First-principles data

Formula, Symmetry, Theory, Remark, Highest Γ-point phonon frequency [1/cm]
Fe9PtPd2, "P-3m1, no. 164", MACE-MPA-0 (machine-learned potential), without LO-TO splitting, 211